Compound & Space group & Functional & Large-polaron binding energy for holes [meV] & Electron polaron binding energy (Fröhlich model) [meV] \\
\hline
Zn2SeS & P-4m2 & r²SCAN & 33 & 17 \\
tetragonal YOF & - & r²SCAN & 344 & 163 \\
1T-ZrSe$_2$ & No. 164 & r²SCAN & 43 & 31 \\